Simulation summary

When Na<sub>4</sub>SiSe<sub>4</sub> (space group Pnma) is calculated with r²SCAN+rVV10, the bulk over shear modulus is 1.83, the longitudinal sound speed is 3.51 km/s, the transverse sound speed is 1.97 km/s, the mean sound speed is 2.20 km/s, the Debye temperature is 223 K and the minimum lattice thermal conductivity is 0.48 W/(m K). When Hf<sub>4</sub>Ni<sub>4</sub>Si<sub>7</sub> (space group I4/mmm) is calculated with DFT (r2SCAN) (remark: metallic, and in good metals electrons carry most of the heat), the bulk over shear modulus is 1.64, the longitudinal sound speed is 6.02 km/s, the transverse sound speed is 3.49 km/s, the mean sound speed is 3.87 km/s, the Debye temperature is 480 K and the minimum lattice thermal conductivity is 1.3 W/(m K). We ran DFT (r2SCAN) on Cs<sub>2</sub>PtF<sub>6</sub> (caesium hexafluoroplatinate(IV)) (space group P-3m1) and found that its bulk over shear modulus is 2.11, its longitudinal sound speed is 2.67 km/s, its transverse sound speed is 1.44 km/s, its mean sound speed is 1.61 km/s, its Debye temperature is 180 K and its minimum lattice thermal conductivity is 0.44 W/(m K). When MoNi<sub>4</sub>Pd (space group F-43m) is calculated with DFT (r2SCAN) (remark: metallic, and in good metals electrons carry most of the heat), the bulk over shear modulus is 2.04, the longitudinal sound speed is 6.24 km/s, the transverse sound speed is 3.39 km/s, the mean sound speed is 3.78 km/s, the Debye temperature is 494 K and the minimum lattice thermal conductivity is 1.4 W/(m K). We ran DFT (r2SCAN) on SrLaRu<sub>2</sub>Si<sub>2</sub> (space group P4mm) (remark: metallic, and in good metals electrons carry most of the heat) and found that its bulk over shear modulus is 1.30, its longitudinal sound speed is 4.04 km/s, its transverse sound speed is 2.49 km/s, its mean sound speed is 2.75 km/s, its Debye temperature is 290 K and its minimum lattice thermal conductivity is 0.63 W/(m K). We ran DFT (r2SCAN) on La<sub>2</sub>SiO<sub>4</sub>Te (space group Pbcm) and found that its bulk over shear modulus is 2.26, its longitudinal sound speed is 5.30 km/s, its transverse sound speed is 2.80 km/s, its mean sound speed is 3.13 km/s, its Debye temperature is 363 K and its minimum lattice thermal conductivity is 0.92 W/(m K). We ran r²SCAN+rVV10 on C10H10Cd2N4O10 (space group P21/c) and found that its bulk over shear modulus is 2.39, its longitudinal sound speed is 4.19 km/s, its transverse sound speed is 2.17 km/s, its mean sound speed is 2.43 km/s, its Debye temperature is 339 K and its minimum lattice thermal conductivity is 1.0 W/(m K). We ran DFT (r2SCAN) on Sc3MnPt4 (space group P4/mmm) (remark: metallic, and in good metals electrons carry most of the heat) and found that its bulk over shear modulus is 3.82, its longitudinal sound speed is 4.19 km/s, its transverse sound speed is 1.85 km/s, its mean sound speed is 2.09 km/s, its Debye temperature is 241 K and its minimum lattice thermal conductivity is 0.66 W/(m K). When CsGd(CO<sub>3</sub>)<sub>2</sub> (space group P-1) is calculated with DFT (r2SCAN), the bulk over shear modulus is 2.15, the longitudinal sound speed is 4.13 km/s, the transverse sound speed is 2.22 km/s, the mean sound speed is 2.47 km/s, the Debye temperature is 304 K and the minimum lattice thermal conductivity is 0.81 W/(m K). We ran DFT (r2SCAN) on Cu<sub>2</sub>MgF<sub>8</sub> (space group P2<sub>1</sub>/c) and found that its bulk over shear modulus is 1.88, its longitudinal sound speed is 4.29 km/s, its transverse sound speed is 2.39 km/s, its mean sound speed is 2.67 km/s, its Debye temperature is 348 K and its minimum lattice thermal conductivity is 0.97 W/(m K). When Fe(SeO<sub>4</sub>)F (space group C2/c) is calculated with r²SCAN+U, the bulk over shear modulus is 1.44, the longitudinal sound speed is 5.32 km/s, the transverse sound speed is 3.19 km/s, the mean sound speed is 3.53 km/s, the Debye temperature is 449 K and the minimum lattice thermal conductivity is 1.2 W/(m K). We ran DFT (r2SCAN) on Sc<sub>5</sub>Ir<sub>4</sub>Ga (space group P4/mmm) (remark: metallic, and in good metals electrons carry most of the heat) and found that its bulk over shear modulus is 2.30, its longitudinal sound speed is 4.75 km/s, its transverse sound speed is 2.49 km/s, its mean sound speed is 2.79 km/s, its Debye temperature is 323 K and its minimum lattice thermal conductivity is 0.82 W/(m K). We ran r²SCAN+rVV10 on BaNiGa (space group C2/m) (remark: metallic, and in good metals electrons carry most of the heat) and found that its bulk over shear modulus is 2.91, its longitudinal sound speed is 2.31 km/s, its transverse sound speed is 1.12 km/s, its mean sound speed is 1.26 km/s, its Debye temperature is 126 K and its minimum lattice thermal conductivity is 0.28 W/(m K). When NbCrPt<sub>6</sub> (space group P4/mmm) is calculated with DFT (r2SCAN) (remark: metallic, and in good metals electrons carry most of the heat), the bulk over shear modulus is 2.39, the longitudinal sound speed is 4.65 km/s, the transverse sound speed is 2.41 km/s, the mean sound speed is 2.70 km/s, the Debye temperature is 324 K and the minimum lattice thermal conductivity is 0.86 W/(m K). When Pd<sub>3</sub>Pt<sub>3</sub>Ag<sub>2</sub> (space group C2/m) is calculated with DFT (r2SCAN) (remark: metallic, and in good metals electrons carry most of the heat), the bulk over shear modulus is 3.66, the longitudinal sound speed is 4.13 km/s, the transverse sound speed is 1.85 km/s, the mean sound speed is 2.08 km/s, the Debye temperature is 248 K and the minimum lattice thermal conductivity is 0.70 W/(m K). When CaCu4Ag8 (space group I4/mmm) is calculated with DFT (r2SCAN) (remark: metallic, and in good metals electrons carry most of the heat), the bulk over shear modulus is 3.25, the longitudinal sound speed is 4.01 km/s, the transverse sound speed is 1.87 km/s, the mean sound speed is 2.11 km/s, the Debye temperature is 246 K and the minimum lattice thermal conductivity is 0.66 W/(m K).